DFT results

compound	theory	magnitude of the longitudinal piezoelectric coefficient d33 along c [pC/N]
half-Heusler ZrPtPb	r2SCAN, for one domain at 0 K	0.0